First-principles data

| Crystal | Symmetry | Theory | Result |
|---|---|---|---|
| Ca2MnIr4Ge3 | P-4m2, no. 115 | DFT-r2SCAN | Mn NQCC (absolute value) 6.59 MHz; Mn NQR frequency ν_NQR (highest line) 1.98 MHz |
| SrScPt2Zn | I-4m2, no. 119 | DFT-r2SCAN | Sc NQCC (absolute value) 8.17 MHz; Sc NQR frequency ν_NQR (highest line) 1.75 MHz; electric field gradient (EFG) V_zz at zinc nuclei 0.98 ×10²¹ V/m²; η_Q(Zn) 0.00; Zn NQCC (absolute value) 2.89 MHz; Zn NQR frequency ν_NQR (highest line) 0.866 MHz |
| LiAlP2S6 | C2/c, no. 15 | r²SCAN+rVV10 | Al NQCC (absolute value) 0.575 MHz; Al NQR frequency ν_NQR (highest line) 0.164 MHz; electric field gradient (EFG) V_zz at phosphorus nuclei -0.58 ×10²¹ V/m²; η_Q(P) 0.35 |
| RuZn4 | I4/m | DFT-r2SCAN | Zn NQCC (absolute value) 15.8 MHz; Zn NQR frequency ν_NQR (highest line) 4.20 MHz |
| ScTaGe | I4/mmm, no. 139 | DFT-r2SCAN | Ta NQCC (absolute value) 736 MHz; Ta NQR frequency ν_NQR (highest line) 150 MHz; electric field gradient (EFG) V_zz at germanium nuclei -2.06 ×10²¹ V/m²; η_Q(Ge) 0.00; Ge NQCC (absolute value) 9.75 MHz; Ge NQR frequency ν_NQR (highest line) 1.63 MHz |
| C20H30Br2Th | Fmm2, no. 42 | r²SCAN+rVV10 | Br NQCC (absolute value) 72.3 MHz; Br NQR frequency ν_NQR (highest line) 38.3 MHz |
| V3Sb2S6 | P63/mcm | DFT-r2SCAN | V NQCC (absolute value) 5.23 MHz; V NQR frequency ν_NQR (highest line) 1.09 MHz |
| Ca2NF | R-3m, no. 166 | DFT-r2SCAN | N NQCC (absolute value) 0.740 MHz; N NQR frequency ν_NQR (highest line) 0.555 MHz; electric field gradient (EFG) V_zz at fluorine nuclei -1.30 ×10²¹ V/m²; η_Q(F) 0.00 |